DFT results

BPt (I4/mmm) (applied [110]–[001] shear of +1.8%) was studied in HSE06, where its density of electronic states g(E) within roughly 0.2 eV on either side of the Fermi level equals 0.072 states/eV per atom.

Within SOGGA, the (112̄0) CuRu surface (P6̄m2) (7.8-Å-thick slab) (remark: doubtful) is found to have a density of electronic states g(E) within roughly 0.2 eV on either side of the Fermi level of 1.321 states/eV per atom.

Within HSE06, PdAuP2 (P-3m1) (at 2 GPa) is found to have a density of electronic states g(E) within roughly 0.2 eV on either side of the Fermi level of 0.315 states/eV per atom and an average Fermi velocity of 7.822 10⁵ m/s.

P₂W (Immm) (lattice fixed to that of TaP₂) was studied in PBEsol, where its density of electronic states g(E) within roughly 0.2 eV on either side of the Fermi level equals 0.534 states/eV per atom, its Drude ħω_p (rms average over x, y and z) equals 3.739 eV and its mean ρ0 × λ over crystal directions equals 15.40 10⁻¹⁶ Ω m².

BCaNi₃ (P4mm) (lattice fixed to that of CaPt₃B) was studied in LDA (VWN) (remark: doubtful: a control may not isolate what it is meant to, or may not be quite as described), where its density of electronic states g(E) within roughly 0.2 eV on either side of the Fermi level equals 0.625 states/eV per atom.

The (001) surface of ScGe3 (Cmcm) (3.8 Å film) was studied in PBEsol, where its density of electronic states g(E) within roughly 0.2 eV on either side of the Fermi level equals 0.249 states/eV per atom.

CoPdSi (P4/nmm) was studied in HSE06, where its density of electronic states g(E) within roughly 0.2 eV on either side of the Fermi level equals 0.302 states/eV per atom.

Ca3LaSe4 (Cmmm) was studied in r²SCAN-L, where its density of electronic states g(E) within roughly 0.2 eV on either side of the Fermi level equals 0.298 states/eV per atom.

Within HISS+SOC, the (100) surface of LaPtAuSi2 (P4/nmm) (6.5 Å film) is found to have a density of electronic states g(E) within roughly 0.2 eV on either side of the Fermi level of 0.388 states/eV per atom.

Within r²SCAN+SOC, ordered Ta₂Mo₀.₅W₂.₅ (P4/mmm) is found to have a density of electronic states g(E) within roughly 0.2 eV on either side of the Fermi level of 0.531 states/eV per atom.

Ag₇In (Fm3̄m) was studied in HSEsol+SOC, where its density of electronic states g(E) within roughly 0.2 eV on either side of the Fermi level equals 0.160 states/eV per atom.

Fe5Sn4Si (P4/mmm) was studied in r2SCAN, where its density of electronic states g(E) within roughly 0.2 eV on either side of the Fermi level equals 0.618 states/eV per atom, its spin polarization around the Fermi energy equals -46.92 % and its largest local magnetic moment (spin contribution) equals 1.795 μB.

Within r²SCAN+SOC, BaMg2Au2 (I4/mmm) is found to have a density of electronic states g(E) within roughly 0.2 eV on either side of the Fermi level of 0.448 states/eV per atom.

Within MS0, Cu₃Ge₂Ni₄ (P3̄m1) is found to have a density of electronic states g(E) within roughly 0.2 eV on either side of the Fermi level of 0.547 states/eV per atom.

Within r2SCAN, a film, in (0001) orientation, of Ca (approx. thickness 13 Å, Sr instead of the outermost Ca) is found to have a density of electronic states g(E) within roughly 0.2 eV on either side of the Fermi level of 1.189 states/eV per atom.

AuPSr (I4̄m2) was studied in AM05, where its density of electronic states g(E) within roughly 0.2 eV on either side of the Fermi level equals 0.192 states/eV per atom.